With DFT (PBEsol), we obtain for RbS3Br [R3m] a unit cell volume (hexagonal axes, Z = 3) of 470.4 Å³. Calculations on Mg2CdZnSe4 [P3m1] with BLYP+D3(BJ) yield a unit cell volume of 206.1 Å³ and a number of atoms in the cell of 8.